Simulation summary

Task: estimate the r2SCAN+U result for Ta3Mo(PO4)6 (R3).
Answer: local magnetic moment on Mo 1.77 Bohr magnetons

Q: What does DFT-PBEsol give for Mo$_2$O$_3$ (R$\bar{3}$c, no. 167)?
A: The electronic DOS in a window of about ±0.4 eV centered on the Fermi energy is 0.175 states/eV per atom.

Task: estimate the Meep, on r2SCAN result for W$_{12}$Si$_{23}$Bi$_4$As (P4/nmm, no. 129).
Answer: WGP ER (λ = 365 nm) 47.8 dB and wire-grid transmission for the passed polarisation at 365 nm 60 %

Q: What does r2SCAN+rVV10 shifted to the HSE06 gap give for Fr2NaPmCl6 (Fm-3m)?
A: The E$_{onset}$ (direct absorption, α = 10/μm) is 6.63 eV, the direct optical absorption coefficient α at λ = 589 nm is 0.00 per μm and the ideal solar cell efficiency for a 0.5 μm thick absorber with direct absorption only is 0.0 %.

Task: estimate the DFT-r2SCAN result for a neutral vacancy on the O sublattice (VO) in xenotime-type ScAsO$_4$ (at the O-rich extreme).
Answer: E$_f$ 2.7 eV

Q: What does DFT-r2SCAN give for Pd$_3$RhTe$_6$ (R3, no. 146)?
A: The bare intraband plasma frequency ħω_p is 3.54 eV, the minimum principal-axis bare plasma energy ħω_p,min is 3.47 eV, the first (lowest) plasmon energy is 17.61 eV, the plasmonic FOM (−Re ε/Im ε) at 633 nm is 0.10, the solar-weighted absorptance of an optically thick sample is 38 % and the luminous transmittance of a 10 nm thick film is 22 %.

Task: estimate the DFT-r2SCAN result for MnZrS3 (P21/m).
Answer: single-axis rms displacement u$_{rms}$ (Mn, 0 K) 0.050 Å, single-axis rms displacement u$_{rms}$ (Zr, 0 K) 0.036 Å and single-axis rms displacement u$_{rms}$ (S, 0 K) 0.049 Å

Task: estimate the PET-OMat-S+D3(BJ) (machine-learned potential) result for wurtzite InAs.
Answer: incompressibility 53 GPa
As measured, InAs (4-coordinated, F-43m) has a bulk modulus of 59.2 GPa.

Task: estimate the DFT-r2SCAN result for ZrFeCo (Imma).
Answer: elastic constant C$_{11}$ 230 GPa, elastic constant C$_{12}$ 74.7 GPa, elastic constant C$_{13}$ 121 GPa, elastic constant C$_{22}$ 259 GPa, elastic constant C$_{23}$ 105 GPa and elastic constant C$_{33}$ 226 GPa

Q: What does HISS give for ZnHfO$_3$ (R3c, no. 161) (ε = +1.5% along [1$\bar{1}$00], all other strain components zero)?
A: The computed smallest direct gap is 6.233 eV.

Task: estimate the DFT-r2SCAN result for FeAu$_4$ (I4/mmm, no. 139).
Answer: modulus of the Fe atomic spin moment with SO coupling 3.30 Bohr magnetons and net spin moment with SOC 3.29 μB per formula unit

Task: estimate the r2SCAN+rVV10 result for TlAcMnSe$_3$ (P2$_1$/m, no. 11).
Answer: average partial charge on thallium by Bader partitioning 0.58 e, average partial charge on manganese by Bader partitioning 1.03 e, average partial charge on actinium by Bader partitioning 1.99 e and average partial charge on selenium by Bader partitioning -1.20 e

Q: What does r2SCAN+rVV10 give for LaCuTe$_2$ (P2/m, no. 10)?
A: The barycentre of the filled part of the Te 5s band referenced to the valence band edge E$_v$ is -10.89 eV, the 5p-projected electron count per Te site in the occupied bands is 4.6 and the barycentre of the filled part of the Te 5p band referenced to the valence band edge E$_v$ is -2.48 eV.

Task: estimate the DFT-PBEsol result for LiAlSe₂O₈ (C2/m).
Answer: electron band mass 0.58 mₑ

Task: estimate the DFT-r2SCAN result for Ir2AgB2 (I4/mmm) (remark: metallic, and in good metals electrons carry most of the heat).
Answer: ratio of bulk modulus to shear modulus 2.03, longitudinal wave velocity 4.80 km/s, transverse speed of sound 2.62 km/s, mean acoustic wave velocity 2.92 km/s, Debye temperature 379 K and minimum lattice thermal conductivity 1.1 W/m-K

Q: What does DFT-r2SCAN give for Ba$_2$Ge (Pnma, no. 62)?
A: The incompressibility is 22 GPa.

Task: estimate the DFT-r2SCAN result for ScGe (Cmcm).
Answer: plasma frequency ω$_p$ 4.0 eV, rms Fermi velocity √⟨v_F²⟩ 0.50 ×10⁶ m/s, Allen–Dynes logarithmically averaged phonon energy 20 meV, Allen–Dynes root-mean-square phonon frequency ω$_2$ 23 meV, Eliashberg function moment 2∫ω α²F(ω) dω 140 meV² and phonon energy at which the cumulative electron-phonon coupling λ(ω) reaches half its total 22 meV

Q: What does DFT-PBEsol give for YScO$_4$(010) surface (Cm, no. 8) (film 3.5 angstroms in thickness)?
A: The surface ionization potential is 4.9 eV.

Task: estimate the DFT-HSE06 result for C12H12CuN4O4 (C2/c).
Answer: computed bandgap 3.1 eV

Q: What does DFT (LDA) give for the neutral In self-interstitial ($\mathrm{In_{i}}$) in In$_5$AlN$_5$As (P3m1, no. 156) (36-atom cell, chemical potentials of the pure elements) (remark: doubtful: it includes the strain energy of another functional's geometry)?
A: The E$_f$ is 0.6 eV.

Task: estimate the r2SCAN+rVV10 result for Ti$_3$Te$_2$ (I4/mmm, no. 139).
Answer: volume dependence of the magnetic moment, ∂ln m/∂ln V 1.02 and modulus of hydrostatic compression 40.9 GPa

Task: estimate the DFT-r2SCAN result for HfZr$_4$O (C2/c, no. 15).
Answer: shear modulus 60 GPa and Young's modulus 156 GPa

Q: What does DFT-r2SCAN give for KSmP$_2$S$_6$ (P2$_1$, no. 4)?
A: The elastic constant C$_{46}$ is 2.0 GPa.

Q: What does r2SCAN+U give for Zn3Cr4PaO12 (Im-3)?
A: The bare intraband plasma frequency ħω_p is 1.20 eV, the first (lowest) plasmon energy is 0.80 eV, the extent of the optically clear region above the plasmon energy is 0.79 eV, the solar-weighted absorptance of an optically thick sample is 80 %, the luminous transmittance of a 10 nm thick film is 78 % and the ⟨ε$_2$^inter⟩ (800–2500 nm) is 0.67.